First-principles data

rVV10 predicts that triclinic C6H8Tl2O4 (space group P-1) has a unit cell volume of 218.2 Å³ and a number of atoms in the cell of 20.

DFT (PBE) gives cubic Rb2KScH6 (space group Fm-3m) a unit cell volume of 774.5 Å³, a number of formula units Z of 4 and a volume per atom of 19.36 Å³.

DFT (r2SCAN) gives O3-NaScO2 (space group R-3m) a cell volume (hexagonal axes) of 139.7 Å³, a number of atoms in the cell of 12 and a volume per atom of 11.64 Å³.

r2SCAN+rVV10 gives monoclinic RuSiSe (space group P21/c) a cell volume of 195.8 Å³ and a number of atoms in the cell of 12.

DFT (PBEsol) gives tetragonal Al2PBi (space group I-42d) a unit cell volume of 406.2 Å³ and a number of atoms in the cell of 16.

SevenNet-l3i5+D3(BJ) (machine-learned potential) predicts that cubic InN (space group F-43m) has a unit cell volume (8 atoms) of 126.8 Å³ and a volume per atom of 15.86 Å³.

DFT (LDA) predicts that tetragonal FeCo2Pd (space group P4/mmm) has a volume of the conventional unit cell of 45.52 Å³, a number of atoms in the cell of 4 and a volume per atom of 11.38 Å³.

DFT (r2SCAN) gives CaYB8 (space group Pmmm) a unit cell volume of 106.5 Å³, a number of formula units Z of 1 and a volume per atom of 10.65 Å³.

r2SCAN+rVV10 predicts that FeGeS2 (space group P21/m) has a unit cell volume of 158.1 Å³, a number of atoms in the cell of 8 and a volume per atom of 19.76 Å³.

hybrid DFT (HSE06) predicts that Li2CaSiO4 (space group I-42m) has a unit cell volume (16 atoms) of 164.3 Å³ and a volume per atom of 10.27 Å³.

r2SCAN+rVV10 gives ZrF4 (space group I4/mmm) a cell volume V (Z = 2) of 131.7 Å³ and a volume per atom of 13.17 Å³.

PBE+D3(BJ) predicts that monoclinic PtSn3S5Se3 (space group Pm) has a conventional cell volume (Z = 1) of 267.5 Å³.